Calculated properties

| Formula | Space group | Method | Interband ε2 (0.5 eV) | Interband ε2 (0.75 eV) | Interband ε2 (1 eV) | Interband ε2 (1.25 eV) | Interband ε2 (1.5 eV) | Interband ε2 (2 eV) |
|---|---|---|---|---|---|---|---|---|
| HoGa2 | P6/mmm | r2SCAN meta-GGA | 9.8 | 8.5 | 6.9 | 9.7 | 15 | 15 |
| ScFe6Si6 | P6/mmm | r2SCAN meta-GGA | 53 | 41 | 37 | 28 | 22 | 20 |